First-principles data

## Tl4Nb4O13 in F-43m
DFT-r2SCAN results
V/N: 14.3 Å³ per atom

## CrFe<sub>4</sub>Rh in F-43m
GAM results
DOS within ~0.4 eV of E<sub>F</sub>: 1.083 states/eV per atom
electron spin polarization in an energy window around E<sub>F</sub>: 21.68 %
largest single-site spin moment (m<sub>max</sub>): 3.037 μB

## Ca<sub>2</sub>FeAlO<sub>5</sub> in Pnma
r2SCAN+U results
d<sub>NN</sub>(Fe–O): 1.86 Å
d<sub>NN</sub>(Al–O): 1.87 Å
d<sub>NN</sub>(Ca–O): 2.32 Å

## GdCuGe<sub>24</sub>Si<sub>32</sub>P<sub>5</sub>H in P1
HSEsol results
mass density: 3.85 g/cm^3
decomposition energy ΔE<sub>d</sub> (compound minus competing phases): 89 meV atom⁻¹

## SrAuZn2In in I4mm
DFT-r2SCAN results
ħω_p: 5.58 eV
Fermi velocity v<sub>F</sub> (rms): 7.63 ×10⁵ m/s
ρ<sub>0λ</sub> product: 12.8 ×10⁻¹⁶ Ω m²
ω<sub>p</sub>,min: 5.23 eV
largest intraband plasma frequency: 5.74 eV
ρ × λ (best axis): 11.4 ×10⁻¹⁶ Ω m²

## WMo5 in Cmmm
DFT-r2SCAN results
V/N: 15.7 Å³ per atom

## Dy3Lu2Se7 in C2/m
DFT-r2SCAN results
remark: 4f moments left out
net spin moment: 0.00 μ_B/atom

## MgCu<sub>5</sub>Zn<sub>2</sub> in P4/mmm
DFT-r2SCAN results
real part of the dielectric function at 633 nm: -14
ε<sub>2</sub> at 633 nm: 2.3

## RuAl<sub>5</sub> in P-62m, Mössbauer signal from 99Ru nuclei
DFT-r2SCAN results
Ru IS vs. Ru metal: -0.43 mm/s
Ru Mössbauer quadrupole coupling constant e²qQ: -0.03 mm/s
EFG V<sub>zz</sub> (Ru): -0.44 ×10²¹ V/m²
EFG asymmetry parameter η at the Ru site: 0.00

## In<sub>4</sub>Al<sub>2</sub>N<sub>5</sub>Sb in P3m1
DFT-r2SCAN results
ΔH<sub>f</sub>: -0.23 eV per atom

## rhombohedral Ba<sub>3</sub>V<sub>2</sub>O<sub>8</sub>(0001)/cubic MgAl<sub>2</sub>O<sub>4</sub>(111) heterostructure
r2SCAN+rVV10 with HSE06 band edges results
valence band offset of Ba<sub>3</sub>V<sub>2</sub>O<sub>8</sub> with respect to MgAl<sub>2</sub>O<sub>4</sub>: -1.18 eV
conduction band offset of Ba<sub>3</sub>V<sub>2</sub>O<sub>8</sub> with respect to MgAl<sub>2</sub>O<sub>4</sub>: -3.11 eV

## ZnAu<sub>2</sub>Al in P6<sub>3</sub>/mmc
SOGGA results
DOS within ~0.2 eV of E<sub>F</sub>: 0.207 states/eV per atom

## Rb<sub>4</sub>Mg<sub>3</sub>H<sub>10</sub> in Cmce, self-trapped hole (STH)
DFT-r2SCAN results
self-trapping energy: 0.47 eV
trap level above the valence band edge: 3.61 eV
distortion energy E<sub>dist</sub>: 3.14 eV

## ZnBeS<sub>2</sub> in P-4m2
DFT-r2SCAN results
hydrostatic pressure coefficient of the energy gap: -28.7 meV/GPa
calculated band-gap deformation potential dE_g/d ln V: 2.51 eV
calculated dE_g^dir/d ln V: 1.63 eV
bulk modulus (K): 87.4 GPa

## Ba<sub>2</sub>CdB<sub>6</sub>O<sub>12</sub> in R-3
r2SCAN shifted to the HSE06 gap results
ordinary-ray index of refraction at a wavelength of 589 nm: 1.72
real part of the refractive index for E ∥ c at 589 nm: 1.63

## orthorhombic CaGe<sub>2</sub>O<sub>5</sub>, V<sub>Ca</sub>, at the defect's most favorable μ limit
r2SCAN with HSE06 band edges results
formation energy (charge +3, Fermi level at VBM): 0.87 eV
formation energy (charge +2, Fermi level at VBM): 2.08 eV
formation energy (charge +1, Fermi level at VBM): 3.45 eV
formation energy (charge 0, Fermi level at VBM): 5.10 eV
formation energy (charge -1, Fermi level at VBM): 6.16 eV

## RhS<sub>2</sub>Br<sub>12</sub> in R-3m
r2SCAN+rVV10 results
DOS at the Fermi level: 0.58 per eV per atom

## LaAg<sub>3</sub>Au in I4mm
DFT-r2SCAN results
ħω_p: 4.34 eV
Fermi velocity v<sub>F</sub> (rms): 6.33 ×10⁵ m/s
ρ<sub>0λ</sub> product: 17.4 ×10⁻¹⁶ Ω m²
ω<sub>p</sub>,min: 4.09 eV
largest intraband plasma frequency: 4.80 eV
ρ × λ (best axis): 14.1 ×10⁻¹⁶ Ω m²

## MgZnNi<sub>4</sub>O<sub>8</sub> in C2/m
r2SCAN+U results
molecular-field ordering temperature: 35 K
paramagnetic Curie temperature θ<sub>p</sub>: -20 K
spin-wave bandwidth: 17 meV
maximum magnon propagation speed: 4.9 km s⁻¹

## ordered InP<sub>0.2</sub>Sb<sub>0.8</sub> in R3m, under biaxial strain of +3% in the (0001) plane
HISS results
calculated E<sub>g</sub>: 0.22 eV

## NbPt<sub>6</sub>Al in P4/mmm
DFT-r2SCAN results
perceptual lightness L*: 81
CIELAB a* (+ red, − green): 0.00
b*: -3
colour coordinate C* (CIELAB): 3

## Mg<sub>2</sub>Se<sub>3</sub>O in P2<sub>1</sub>, same cell size and shape as Mg<sub>2</sub>S<sub>3</sub>O
DFT-PBEsol results
remark: without LO-TO splitting
highest-frequency Γ mode without LO–TO splitting: 523 1/cm

## Zr2VMn in R-3m
v2-sregTM results
DOS within ~0.4 eV of E<sub>F</sub>: 1.012 states/eV per atom
largest single-site spin moment (m<sub>max</sub>): 1.952 μB

## Ba<sub>6</sub>As<sub>3</sub>O<sub>2</sub> in I4/mmm
r2SCAN+rVV10 results
ħω_p: 1.47 eV
Fermi velocity v<sub>F</sub> (rms): 2.24 ×10⁵ m/s
ρ<sub>0λ</sub> product: 57.9 ×10⁻¹⁶ Ω m²
ω<sub>p</sub>,min: 0.51 eV
largest intraband plasma frequency: 1.76 eV
ρ × λ (best axis): 40.9 ×10⁻¹⁶ Ω m²

## ordered HgS<sub>0.5</sub>Se<sub>0.5</sub> in I-42d
r2SCAN+D4 results
ΔH<sub>f</sub>: -0.25 eV per atom

## Mg<sub>3</sub>V<sub>2</sub>O<sub>8</sub> in Cmce, under biaxial strain of -0.5% in the (001) plane
DD-RSH-CAM results
calculated E<sub>g</sub>: 6.98 eV
experiment: unstrained Mg3V2O8 (Cmce): optical gap 3.85 eV (fundamental absorption boundary, optical absorption)

## ordered LaSe<sub>0.5</sub>S<sub>0.5</sub> in P4/mmm
r2SCAN+rVV10 results
number of 5d electrons per lanthanum atom in filled states: 2.1
number of 4f electrons per lanthanum atom in filled states: 0.2
DOS-weighted average of E − E<sub>F</sub> over occupied La 4f states: -2.30 eV
number of 4p electrons per selenium atom in filled states: 4.4
DOS-weighted average of E − E<sub>F</sub> over occupied Se 4p states: -4.54 eV
number of 3p electrons per sulfur atom in filled states: 4.5

## Sr<sub>6</sub>Nb<sub>2</sub>O<sub>11</sub> in P1
DFT-r2SCAN results
C24: 4.2 GPa
C25: 2.0 GPa
C26: 6.7 GPa
C34: -3.6 GPa
C35: -3.4 GPa
C36: 0.9 GPa

## ThAl<sub>4</sub>C<sub>4</sub> in I4/m, mobile holes (h⁺)
HSE06 with spin–orbit coupling results
largest ratio of power factor to scattering time at 300 K: 10 ×10¹⁰ W/(m K² s)
largest ratio of power factor to scattering time at 600 K: 33 ×10¹⁰ W/(m K² s)
largest ratio of power factor to scattering time at 900 K: 59 ×10¹⁰ W/(m K² s)

## Ir<sub>3</sub>Te<sub>2</sub>Se<sub>6</sub> in R-3
DFT-r2SCAN results
shear modulus G: 57 GPa
Young's modulus of elasticity: 140 GPa

## TiWMn in Cmcm
DFT-r2SCAN results
d<sub>NN</sub>(Ti–Mn): 2.56 Å
d<sub>NN</sub>(W–Mn): 2.59 Å

## Sc<sub>5</sub>InSi<sub>2</sub> in I4/mcm
DFT-r2SCAN results
d ln μ/d ln V of the magnetic moment μ: 1.88
bulk modulus (K): 78.3 GPa